Calculated properties

DFT-PBEsol gives CsCl-type TiFe a cell volume V (Z = 1) of 24.70 Å³.